Calculated properties

Cu2OsCl6 (R-3) by r²SCAN+rVV10 -> E_hull 49 meV atom⁻¹, atomization energy per atom 3.42 eV atom⁻¹, DOS(EF) 0.15 per eV per atom, unenhanced Sommerfeld coefficient γ 3.24 mJ/(mol K²), density ρ 4.72 g/cm3, formation energy per atom including spin-orbit coupling -0.684 eV atom⁻¹
Sr2PdCu4Si3 (P-4m2) by r²SCAN -> E_hull 114 meV atom⁻¹, atomization energy per atom 4.06 eV atom⁻¹, DOS(EF) 0.40 per eV per atom, unenhanced Sommerfeld coefficient γ 9.3 mJ/(mol K²), density ρ 5.88 g/cm3
Sr3Al (#62) by r²SCAN -> E_hull 43 meV atom⁻¹, atomization energy per atom 2.33 eV atom⁻¹, DOS(EF) 0.33 per eV per atom, unenhanced Sommerfeld coefficient γ 3.16 mJ/(mol K²), density ρ 2.75 g/cm3
Ba2SrIn3 (Cmmm) by r²SCAN -> E_hull 44 meV atom⁻¹, atomization energy per atom 2.71 eV atom⁻¹, DOS(EF) 0.56 per eV per atom, unenhanced Sommerfeld coefficient γ 7.98 mJ/(mol K²), density ρ 5.29 g/cm3